monoclinic Pb5S2I6 in C2/m
functional: r2SCAN, corrected for spin-orbit coupling
calculated least direct gap: 1.69 eV
experiment: optical gap = 2.0 eV (approximate value, reflection spectra)

trigonal AgZnCrF6 in P-31c
functional: HSE06 hybrid DFT
calculated least direct gap: 4.64 eV

monoclinic C18H14ClNO2 in P21
functional: HSE06 hybrid DFT
calculated least direct gap: 3.92 eV
calculated band gap with spin-orbit coupling: 3.86 eV

orthorhombic CsPu2Cl7 in Cmmm
functional: r2SCAN+U
calculated least direct gap: 1.93 eV
calculated band gap with spin-orbit coupling: 1.63 eV